## NaMo8In in P4/nmm, no. 129
r2SCAN+rVV10 results
unit cell volume: 349.2 Å³
number of atoms in the cell: 20

## ScBiTe3 in R3m
PET-OMAD-S+D3(BJ) (machine-learned potential) results
unit cell volume (hexagonal axes, 15 atoms): 433.4 Å³
volume per atom: 28.89 Å³

## GdAgGe in P6_3/mmc, no. 194
GGA-PBEsol results
unit cell volume: 125.8 Å³
number of atoms in the cell: 6

## chalcopyrite AgAlTe2
MACE-MPA-0 (machine-learned potential) results
unit cell volume (Z = 4): 506.9 Å³
volume per atom: 31.68 Å³